Task: estimate the DFT-PBE result for Ga2ScB3As6 [No. 156].
Answer: unit-cell volume (Z = 1) 228.2 Å³ and volume per atom 19.02 Å³

Q: What does LAK give for Li4MgP2 [No. 160]?
A: The cell volume V (hexagonal axes) is 316.7 Å³ and the number of atoms in the cell is 21.

Task: estimate the r2SCAN+rVV10 result for bismuth sulfide iodide [No. 59].
Answer: unit-cell volume (6 atoms) 211.8 Å³

Q: What does r2SCAN+rVV10 give for SeS2 [C2]?
A: The cell volume V (6 atoms) is 152.3 Å³ and the volume per atom is 25.38 Å³.

Q: What does DFT-PBEsol give for Mg2Hg2S3Te [No. 47]?
A: The unit cell volume is 170.0 Å³, the number of formula units Z is 1 and the volume per atom is 21.25 Å³.

Task: estimate the r2SCAN+rVV10 result for α-lithium metaaluminate.
Answer: unit cell volume (hexagonal axes) 95.28 Å³ and number of atoms in the cell 12

Q: What does rVV10 give for GeIBr [No. 31]?
A: The volume of the unit cell is 205.1 Å³, the number of formula units Z is 2 and the volume per atom is 34.19 Å³.

Task: estimate the r2SCAN+rVV10 result for Sc2Ni3 [No. 64].
Answer: conventional cell volume 295.8 Å³, number of formula units Z 4 and volume per atom 14.79 Å³

Task: estimate the DFT (LDA) result for La2AlCd [No. 123].
Answer: cell volume V (4 atoms) 106.5 Å³

Q: What does PET-MAD-S 1.6 (machine-learned potential) give for Rb2CaH4 [No. 139]?
A: The volume of the unit cell is 296.6 Å³, the number of atoms in the cell is 14 and the volume per atom is 21.18 Å³.

Q: What does HSE12 give for In3AlSbAs3 [No. 38]?
A: The volume of the conventional unit cell (16 atoms) is 452.5 Å³.

Task: estimate the r2SCAN+SOC result for ditantalum silicide [No. 164].
Answer: cell volume V (3 atoms) 52.53 Å³ and volume per atom 17.51 Å³

Task: estimate the DFT-PBEsol result for Ti5CrSe6 [No. 162].
Answer: unit cell volume (12 atoms) 198.0 Å³

Q: What does DFT (r2SCAN) give for SrCa2As2 [No. 164]?
A: The volume of the unit cell is 153.0 Å³ and the number of atoms in the cell is 5.

Q: What does DFT (r2SCAN) give for Pd6AgAl2 [No. 69]?
A: The volume of the unit cell is 532.9 Å³ and the number of atoms in the cell is 36.

Task: estimate the PET-OMat-S (machine-learned potential) result for MnFe4Pt3Pd4 [No. 47] (remark: not the ground state).
Answer: volume of the unit cell 172.5 Å³ and number of formula units Z 1

Task: estimate the DFT (r2SCAN) result for Ba2Au6ZnGa [No. 166].
Answer: conventional cell volume (hexagonal axes) 730.8 Å³ and number of formula units Z 3

Task: estimate the DFT-PBEsol result for Ag2RaSiS4 [I-42m].
Answer: volume of the unit cell 365.4 Å³ and number of formula units Z 2

Task: estimate the DFT-PBEsol result for Cu3Au-type Pt3Zn.
Answer: volume of the unit cell (Z = 1) 58.16 Å³

Task: estimate the SG4 result for SiSn [No. 164].
Answer: conventional cell volume 213.4 Å³ and number of formula units Z 4

Q: What does DFT (r2SCAN) give for Cs2BaTe2 [Ibam]?
A: The unit cell volume is 1167 Å³ and the number of atoms in the cell is 20.

Q: What does r2SCAN+rVV10 give for Sc3ZrO [No. 123]?
A: The volume of the conventional unit cell (5 atoms) is 93.50 Å³.

Q: What does PET-OMat-S (machine-learned potential) give for AgAuSn8 [No. 21]?
A: The unit-cell volume is 530.1 Å³ and the number of formula units Z is 2.

Q: What does DFT (r2SCAN) give for LiLuS2 [No. 166]?
A: The unit cell volume (hexagonal axes, Z = 3) is 232.7 Å³ and the volume per atom is 19.39 Å³.